Computed values

crystal & space group & theory & magnetic moment [μ_B/atom] \\
\hline
PuGa & Immm, orthorhombic & DFT-r2SCAN & 2.74 \\